Calculated properties

According to PBEsol+DMFT, In2Mo2C (P63/mmc, #194) has a Sommerfeld coefficient γ of 5.200 mJ/(mol K²).
At the r²SCAN level, Hf3TaN2 (Cmcm) shows a ΔE_hull of 102 meV atom⁻¹, a cohesive energy per atom of 7.34 eV/atom, a density of states at the Fermi level of 0.34 per eV per atom, an unrenormalized Sommerfeld coefficient γ_0 of 4.86 mJ/(mol K²), a density of 13.91 g/cm3 and a formation energy with SOC of -1.242 eV/atom.
According to r²SCAN+U, harmonic, at constant volume, MoSrBa2O6 (P21/c, #14) (element: Sr) has a r2SCAN+U harmonic constant-volume heat capacity at 298 K of 207 J/(mol K).
According to r²SCAN, MnP-type NiSi (Pnma, #62) has a gravimetric heat capacity (T = 300 K) of 0.512 J/(g K) and an electronic contribution to the heat capacity of 0.4 J/(mol K).
According to harmonic phonons (r²SCAN+U, with PBEsol+U's Born charges), TiO (I4/mmm) has a lowest phonon frequency ω_min in r2SCAN+U (negative if imaginary, otherwise set to 0) of 0 cm⁻¹, a maximum phonon frequency (r2SCAN+U) of 585 cm⁻¹, an average vibrational frequency from r2SCAN with a Hubbard U correction of 315 cm⁻¹, a high-to-low edge ratio of the lowest vibrational band gap in r2SCAN with a Hubbard U correction (1 if no gap exists) of 1.15, an E_ZPE (r²SCAN+U) of 58.7 meV atom⁻¹ and a vibrational entropy at 298 K (r2SCAN+U) of 39.6 J/(mol K). As measured, TiO (monoclinic, C2/m) has a standard entropy of 34.7 J/(mol K) (298 K).
At the r²SCAN+U level, cubic MnPbO3 shows a ΔE_hull of 146 meV atom⁻¹, a density of states at the Fermi level of 0.33 per eV per atom, an unrenormalized Sommerfeld coefficient γ_0 of 3.95 mJ/(mol K²), a density of 9.01 g/cm3 and a formation energy with SOC of -1.485 eV/atom.
According to r²SCAN, Zr3AlN (Cmcm) has a volume V at T = 300 K of 17.63 Å3/atom, a density at 300 K of 5.93 g/cm3, a static-lattice bulk modulus of 144 GPa, a bulk modulus B at 0 K of 142 GPa, a bulk modulus B at 300 K of 140 GPa and a constant-pressure heat capacity at 300 K of 111.5 J/(mol K).
At the PBEsol+DMFT level, Ag3Ni4Ru (P1, #1) shows a Sommerfeld coefficient γ of 85.44 mJ/(mol K²).
At the r²SCAN level, Ag3Cu4 (C2/m, #12) shows a ΔE_hull of 80 meV atom⁻¹, a cohesive energy per atom of 3.38 eV/atom, a density of states at the Fermi level of 0.27 per eV per atom, an unrenormalized Sommerfeld coefficient γ_0 of 4.48 mJ/(mol K²) and a density of 9.80 g/cm3.
According to r²SCAN, K4Si23 (Pm-3n) has a ΔE_hull of 11 meV atom⁻¹, a cohesive energy per atom of 4.13 eV/atom, a density of states at the Fermi level of 0.37 per eV per atom, an unrenormalized Sommerfeld coefficient γ_0 of 23.5 mJ/(mol K²) and a density of 2.44 g/cm3. Measurements on it find a density of 2.39 g/cm³ (single crystal, directly measured, not X-ray density).
According to r²SCAN, Ca59Zr20Ti16P5 amorphous alloy (at.%) (remark: a learned potential made the glass; the alloy has partly unmixed) has a S_vib(300 K) of 4.73 k_B per atom and a phonon zero-point energy of 25.3 meV atom⁻¹.
According to r²SCAN+rVV10, amorphous Si51B36Al13 oxide (remark: a learned potential made the glass; the cells have voids) has a S_vib(300 K) of 1.65 k_B per atom and a phonon zero-point energy of 112 meV atom⁻¹.
According to PBEsol+DMFT, the (100) surface plane of NbTiO4 (Pmma, #51) (5.8 Å film) has a Sommerfeld coefficient γ of 9.480 mJ/(mol K²).
According to r²SCAN+rVV10, C4H8CuN2O6 (P21/c, #14) has a molar heat capacity at constant volume at 50 K of 65 J/(mol K), a molar heat capacity at constant volume at 100 K of 134 J/(mol K), a molar heat capacity at constant volume at 200 K of 202 J/(mol K), a molar heat capacity at constant volume at 298 K of 244 J/(mol K), a molar heat capacity at constant volume at 600 K of 346 J/(mol K) and a molar heat capacity at constant volume at 1000 K of 418 J/(mol K).
At the r²SCAN level, Cu2Pd5La2 (P4/mmm, #123) shows a ΔE_hull of 67 meV atom⁻¹, a cohesive energy per atom of 4.62 eV/atom, a density of states at the Fermi level of 0.32 per eV per atom, an unrenormalized Sommerfeld coefficient γ_0 of 6.84 mJ/(mol K²) and a density of 9.48 g/cm3.
At the r²SCAN level, Fe5Al3B2 (P4/mbm) shows a ΔE_hull of 114 meV atom⁻¹, a cohesive energy per atom of 4.81 eV/atom, a density of states at the Fermi level of 0.43 per eV per atom, an unrenormalized Sommerfeld coefficient γ_0 of 10.2 mJ/(mol K²) and a density of 5.90 g/cm3.
According to r²SCAN, GaY4S2 (Cmcm, #63) has a ΔE_hull of 2 meV atom⁻¹, a cohesive energy per atom of 5.15 eV/atom, a density of states at the Fermi level of 0.59 per eV per atom, an unrenormalized Sommerfeld coefficient γ_0 of 9.73 mJ/(mol K²) and a density of 4.82 g/cm3.
At the r²SCAN level, TiAs (P63/mmc, #194) shows a molar heat capacity at constant volume at 50 K of 8.4 J/(mol K), a molar heat capacity at constant volume at 100 K of 25.8 J/(mol K), a molar heat capacity at constant volume at 200 K of 41.2 J/(mol K), a molar heat capacity at constant volume at 298 K of 45.6 J/(mol K), a molar heat capacity at constant volume at 600 K of 48.8 J/(mol K) and a molar heat capacity at constant volume at 1000 K of 49.4 J/(mol K).
At the r²SCAN level, Ca2Cu2Si (C2/c) shows a ΔE_hull of 27 meV atom⁻¹, a cohesive energy per atom of 3.65 eV/atom, a density of states at the Fermi level of 0.25 per eV per atom, an unrenormalized Sommerfeld coefficient γ_0 of 2.95 mJ/(mol K²) and a density of 4.01 g/cm3.
According to PET-OMAD-S (machine-learned potential), ordered Si0.5Ge0.5 (P-6m2, #187) has a lowest Γ-point phonon frequency excluding acoustic modes (imaginary reported as negative) of 67.29 cm⁻¹, a direction-averaged CLTE at 300 K of 2.978 ppm/K, an in-plane (⊥ c) coefficient of linear thermal expansion at 300 K of 3.857 ppm/K, a linear thermal expansion coefficient parallel to the c axis at 300 K of 1.221 ppm/K, a heat-capacity-weighted average of the mode Grüneisen parameters at 300 K of 0.397 and a C_p at 300 K of 21.68 J/(mol K).
According to r²SCAN, Rh (Fm-3m, #225) has a direction-averaged CLTE at 300 K of 8.213 ppm/K, a heat-capacity-weighted average of the mode Grüneisen parameters at 300 K of 2.372, a C_p at 300 K of 24.83 J/(mol K) and an entropy at 298.15 K of 31.53 J/(mol K). In experiments on it, the linear thermal expansion coefficient is 8.5 10⁻⁶/K (fcc, 293 to 373 K), the Grüneisen parameter is 2.32 (298 K, thermal expansion), the heat capacity is 25 J/(mol K) and the standard entropy is 31.5 J/(mol K) (298 K).
According to PBEsol+DMFT, Pb2FeLiO6 (R3, #146) has a Sommerfeld coefficient γ of 65.94 mJ/(mol K²).
At the r²SCAN level, Rh2Li3NaO6 (C2/m, #12) shows a ΔE_hull of 16 meV atom⁻¹, a cohesive energy per atom of 4.34 eV/atom, a density of states at the Fermi level of 0.30 per eV per atom, an unrenormalized Sommerfeld coefficient γ_0 of 8.4 mJ/(mol K²) and a density of 5.03 g/cm3.
According to r²SCAN, Hf4Co2AsP (Pm) has a ΔE_hull of 47 meV atom⁻¹, a cohesive energy per atom of 5.98 eV/atom, a density of states at the Fermi level of 0.57 per eV per atom, an unrenormalized Sommerfeld coefficient γ_0 of 10.80 mJ/(mol K²), a density of 11.78 g/cm3 and a formation energy with SOC of -0.838 eV/atom.
At the r²SCAN+U level, Ir3CoSr4O12 (P-1, #2) shows a ΔE_hull of 22 meV atom⁻¹, a density of states at the Fermi level of 0.15 per eV per atom, an unrenormalized Sommerfeld coefficient γ_0 of 7.2 mJ/(mol K²), a density of 7.97 g/cm3 and a formation energy with SOC of -1.977 eV/atom.
At the r²SCAN level, Zr2BaF10 (C2/c, #15) shows a phonon entropy at 50 K of 43 J/(mol K), a phonon entropy at 100 K of 117 J/(mol K), a phonon entropy at 200 K of 250 J/(mol K), a phonon entropy at 298 K of 351 J/(mol K), a phonon entropy at 600 K of 558 J/(mol K) and a phonon entropy at 1000 K of 719 J/(mol K).
At the PET-OMAD-S (machine-learned potential) level, CuSr2O2Br (R-3m, #166) shows a lowest Γ-point phonon frequency excluding acoustic modes (imaginary reported as negative) of 56.35 cm⁻¹, a direction-averaged CLTE at 300 K of 13.55 ppm/K, a heat-capacity-weighted average of the mode Grüneisen parameters at 300 K of 1.258, a C_p at 300 K of 134.40 J/(mol K) and an entropy at 298.15 K of 194.58 J/(mol K).
At the r²SCAN level, MoMnN2 (Pbcm, #57) shows a molar heat capacity at constant volume at 50 K of 7.6 J/(mol K), a molar heat capacity at constant volume at 100 K of 26.4 J/(mol K), a molar heat capacity at constant volume at 200 K of 56.8 J/(mol K), a molar heat capacity at constant volume at 298 K of 74.4 J/(mol K), a molar heat capacity at constant volume at 600 K of 92.0 J/(mol K) and a molar heat capacity at constant volume at 1000 K of 96.8 J/(mol K).
At the r²SCAN level, Ag3Au4In2 (C2/m) shows a ΔE_hull of 30 meV atom⁻¹, a cohesive energy per atom of 3.15 eV/atom, a density of states at the Fermi level of 0.29 per eV per atom, an unrenormalized Sommerfeld coefficient γ_0 of 6.21 mJ/(mol K²), a density of 13.56 g/cm3 and a formation energy with SOC of -0.133 eV/atom.
At the r²SCAN level, Ni2Zr3Sc2 (C2/m, #12) shows a ΔE_hull of 66 meV atom⁻¹, a cohesive energy per atom of 5.16 eV/atom, a density of states at the Fermi level of 1.01 per eV per atom, an unrenormalized Sommerfeld coefficient γ_0 of 16.66 mJ/(mol K²) and a density of 5.77 g/cm3.
According to r²SCAN+rVV10, a-(HfO2)0.667(Ta2O5)0.17(ZrO2)0.164 (remark: a learned potential made the glass) has a S_vib(300 K) of 2.43 k_B per atom and a phonon zero-point energy of 69.2 meV atom⁻¹.
According to PBEsol+DMFT, face-centered cubic Pd has a Sommerfeld coefficient γ of 6.780 mJ/(mol K²). Experimentally, it has a Sommerfeld coefficient of 9.48 mJ/(mol K²).